Formula	Space group	System	Method	Remark	Result	expt.
inverse Heusler Mn2FeAl	F-43m	-	DFT (PBEsol)	doubtful	second-order elastic constant C12 145.6 GPa; second-order elastic constant C44 121.7 GPa; maximum site-projected spin moment 2.290 μ_B; νH 0.299; polycrystalline longitudinal sound velocity 6.322 km s⁻¹; S-wave velocity of the polycrystalline material 3.385 km s⁻¹	-
Br2 Cl2 Pd1 Tl2	Cmmm	-	r2SCAN+rVV10	-	hole effective mass along [001] 0.41 m_0; effective hole mass parallel to b 0.51 m_0; hole eff. mass (a direction) 0.90 m_0	-
Cl6 Cs2 Li1 Sc1	R-3m	electron carriers	r2SCAN + SOC	The electrons are so heavy that they may hop rather than move in bands, which the calculation assumes	maximum power factor per unit relaxation time (PF/τ) at 300 K 8.1 ×10¹⁰ W/(m K² s); maximum power factor per unit relaxation time (PF/τ) at 600 K 7.5 ×10¹⁰ W/(m K² s); maximum power factor per unit relaxation time (PF/τ) at 900 K 6.5 ×10¹⁰ W/(m K² s)	-
Br12 Ca1 Cs4 Ge3	Im-3m	-	r2SCAN+rVV10	-	mean net atomic charge of Cs from Bader analysis 0.87 e; mean net atomic charge of Ca from Bader analysis 1.53 e; mean net atomic charge of Ge from Bader analysis 1.02 e; mean net atomic charge of Br from Bader analysis -0.67 e	-
BiNiTaO6	P42nm	-	r2SCAN+U	-	K/μ 2.22; compressional wave velocity 5.80 km s⁻¹; transverse sound velocity 3.08 km s⁻¹; vm 3.44 km s⁻¹; Debye characteristic temperature 448 K; minimum lattice thermal conductivity 1.3 W m⁻¹ K⁻¹	-
zinc blende CoO	F-43m	-	r2SCAN+U	-	hydrostatic pressure coefficient of the energy gap 1.7 meV/GPa; calculated hydrostatic deformation potential of the gap (dE_g/dlnV) -0.24 eV; calculated volume deformation potential of the minimum direct band gap -0.44 eV; d ln M/d ln V 0.21; bulk modulus of elasticity 144 GPa	CoO (cubic, Fm-3m): bulk modulus = 185 GPa (polycrystal, 293 K)
In6 Mo1 O12	R-3	electron carriers	r2SCAN + SOC	-	Seebeck coefficient at 300 K and a carrier concentration of 1e+18 cm⁻³ -729 uV/K; Seebeck coefficient at 300 K and a carrier concentration of 1e+19 cm⁻³ -531 uV/K; Seebeck coefficient at 300 K and a carrier concentration of 1e+20 cm⁻³ -334 uV/K; Seebeck coefficient at 300 K and a carrier concentration of 1e+21 cm⁻³ -145 uV/K	-
CsCl-type FeV	-	-3% biaxial strain in the (001) plane, other dimensions held	DFT-LDA	without LO-TO splitting	maximum zone-center phonon frequency (no LO-TO splitting) 224 cm⁻¹	-